DFT results

r2SCAN+rVV10 predicts that Ni2SeS (space group R-3m) has a unit cell volume (hexagonal axes) of 178.4 Å³ and a number of formula units Z of 3. LDA gives Ru2Si3 (space group Pbcn) a unit cell volume (40 atoms) of 534.8 Å³. r2SCAN+rVV10 gives K2Na2BeP2 (space group R-3m) a unit cell volume (hexagonal axes, 21 atoms) of 572.7 Å³. PBE+U predicts that Gd2GaAl2 (space group Fdd2) has a unit-cell volume of 915.6 Å³ and a number of formula units Z of 8.